Calculated properties

[r2SCAN+rVV10 shifted to the HSE06 gap] sodium mercury arsenide (NaHgAs) in Fddd: calculated offset of the absorption onset above the band gap = 0.54 eV, E_onset (direct absorption, α = 10/μm) = 2.42 eV, linear absorption coefficient (direct transitions, 589 nm) = 1.8 per μm, ideal solar cell efficiency for a 0.5 μm thick absorber with direct absorption only = 15.8 %
[DFT (r2SCAN)] Rh-Ga-Sn compound RhGaSn₃ in C2/m: tin 5s occupation number per atom = 1.5, mean energy of the filled tin 5s states measured from the Fermi level = -6.89 eV, tin 5p occupation number per atom = 2.4, mean energy of the filled tin 5p states measured from the Fermi level = -3.31 eV
[r2SCAN+rVV10] palladium tin phosphide (PdSn₄P₂) in P2/m: single-crystal elastic constant C44 = 21.1 GPa, single-crystal elastic constant C55 = 35.5 GPa, single-crystal elastic constant C66 = 23.9 GPa, single-crystal elastic constant C15 = -22.8 GPa, single-crystal elastic constant C25 = -7.8 GPa, single-crystal elastic constant C35 = -9.4 GPa
[DFT (r2SCAN)] BiSc6Se2S3 in C2/m: enthalpy of formation = -1.8 eV atom⁻¹
[r2SCAN+rVV10] cesium mercury hafnium chloride (Cs₂HgHfCl₆) in R3̄m: energy above the convex hull = 116 meV per atom, energy of cohesion = 3.74 eV atom⁻¹, volumetric mass density = 3.66 g/cm3, heat of formation with spin-orbit effects included = -2.046 eV atom⁻¹
[DFT (r2SCAN)] Fe-Pd-Zn compound FePd₆Zn₅ in C2/m: mean atoms-in-molecules (AIM) basin volume for Fe = 10.9 Å3, mean atoms-in-molecules (AIM) basin volume for Pd = 16.7 Å3, mean atoms-in-molecules (AIM) basin volume for Zn = 11.2 Å3
[HISS] Y-Pd-Au-Al compound Y₂PdAuAl₄ in Amm2, neutral Y vacancy defect (next to 10 Al, 2 Au, 3 Pd and 2 Y), 32-atom supercell: average DOS within approximately ±0.4 eV of the Fermi level = 0.293 states/eV per atom
[DFT (r2SCAN)] Zn-Ga-Sn compound ZnGaSn in I4mm: real part of the dielectric function at 633 nm = -52, imaginary relative permittivity (2nk) at 633 nm = 19
[DFT (r2SCAN)] Mo-Be compound MoBe₁₂ in I4/mmm: perceptual lightness L* = 71, redness (a*) = 12, CIELAB yellow-blue coordinate b* = 0.00, C* = 12
[DFT (r2SCAN)] Y-Cu compound Y₃Cu₅ in Cmcm: spectral reflectance R(λ) at 450 nm = 46 %, spectral reflectance R(λ) at 550 nm = 63 %, spectral reflectance R(λ) at 633 nm = 71 %, spectral reflectance R(λ) at 650 nm = 72 %
[r2SCAN with HSE06 band edges] Ba₃SrZn₂W₂O₁₂ in R3m, Li substituting for Sr (remark: further charges may be stable): ε(+1/-1) − Ev = 0.79 eV, Ec − ε(+1/-1) = 3.70 eV
[DFT (r2SCAN)] Zr-Pt compound Zr₃Pt₂ in P4/mbm: average net Bader charge per Zr atom = 1.39 e, average net Bader charge per Pt atom = -2.09 e
[r2SCAN+rVV10] Cs₂PdI₂Cl₂ in Cmmm: enthalpy of formation = -1.4 eV atom⁻¹
[DFT (r2SCAN)] ScCuZnIn in F-43m: indium 5s occupation number per atom = 1.3, mean energy of the filled indium 5s states measured from the Fermi level = -6.94 eV, indium 5p occupation number per atom = 3.1, mean energy of the filled indium 5p states measured from the Fermi level = -3.48 eV
[HSE06 with spin-orbit coupling] zinc platinum oxide (Zn₂PtO₄) in Imma: electron density-of-states effective mass on the n side = 0.49 m₀, calculated excess of the smallest direct bandgap over the fundamental bandgap = 0.37 eV
[DFT (r2SCAN)] Ca2Mg3Rh2 in C2/m: perceptual lightness L* = 79, redness (a*) = 2, CIELAB yellow-blue coordinate b* = 4, C* = 5
[DFT (r2SCAN)] bismuth niobium sulfide (Bi₂Nb₃S₆) in P6₃/mcm: single-crystal elastic constant C11 = 147 GPa, single-crystal elastic constant C12 = 47.7 GPa, single-crystal elastic constant C13 = 25.9 GPa, single-crystal elastic constant C33 = 160 GPa, single-crystal elastic constant C44 = 8.3 GPa
[r2SCAN+rVV10] ZnSn(BO3)2 in R-3, (0001) surface (remark: about 1.6 eV more on a face of like energy): surface semi-local DFT ionization potential (IP) = 6.79 eV, surface electron affinity χ from a semilocal functional = 2.85 eV
[DFT (r2SCAN)] tin oxide (Sn₅O₆) in P2₁/c: calculated widest gap in the density of states around EF = 1.754 eV, calculated energy of the lowest unoccupied state relative to the highest occupied state = 1.754 eV
[DFT (r2SCAN)] TiCoPtCu in Pmmm (remark: metallic, and in good metals electrons carry most of the heat): Pugh's ratio B/G = 1.90, longitudinal speed of sound = 5.06 km/s, shear wave velocity = 2.81 km/s, Debye velocity = 3.13 km/s, θD = 396 K, minimum lattice thermal conductivity κ_min = 1.1 W/mK
[DFT (r2SCAN)] cubic perovskite SrCrO₃, (211) face, a half-occupied layer of O termination above SrCrO: work function Φ = 4.7 eV
[DFT (r2SCAN)] zirconium gallium germanide (Zr₅GaGe₃) in P6₃/mcm: single-crystal elastic constant C11 = 248 GPa, single-crystal elastic constant C12 = 84.8 GPa, single-crystal elastic constant C13 = 65.9 GPa, single-crystal elastic constant C33 = 227 GPa, single-crystal elastic constant C44 = 77.3 GPa
[r2SCAN+rVV10] strontium calcium oxide (Sr₂CaO₃) in P3̄m1, (011̄2) face: surface energy = 0.8 J m-2
[DFT (r2SCAN)] chromium manganese boride (CrMnB) in Fddd: mean atoms-in-molecules (AIM) basin volume for Cr = 9.6 Å3, mean atoms-in-molecules (AIM) basin volume for Mn = 9.8 Å3, mean atoms-in-molecules (AIM) basin volume for B = 8.6 Å3